Task: estimate the DFT-PBEsol result for ZrTiGeSi3 (C2).
Answer: unit-cell volume 185.6 Å³ and number of formula units Z 2

Task: estimate the MACE-MPA-0 (machine-learned potential) result for tetragonal Ti$_{2}$PtCu (P4mm, tetragonal).
Answer: unit cell volume 60.40 Å³ and number of atoms in the cell 4

Q: What does SevenNet-l3i5 (machine-learned potential) give for triclinic PdRh$_{3}$Ni$_{4}$As$_{2}$P$_{2}$ (P1, triclinic)?
A: The unit cell volume is 311.7 Å³ and the number of atoms in the cell is 24.

Task: estimate the MACE-MPA-0 (machine-learned potential) result for antifluorite dirubidium selenide.
Answer: volume of the conventional unit cell 549.7 Å³ and number of formula units Z 4